DFT results

At the r²SCAN level, WC-type TaN shows a 298 K rms displacement ⟨u_c²⟩^(1/2) of tantalum atoms of 0.035 Å, an rms displacement of Ta perpendicular to c at 298 K of 0.038 Å, a 298 K rms displacement ⟨u_c²⟩^(1/2) of nitrogen atoms of 0.053 Å and an rms displacement of N perpendicular to c at 298 K of 0.054 Å.